According to r²SCAN, Ti4PN2 (No. 63) has a total magnetic moment of 0.00 μB per formula unit.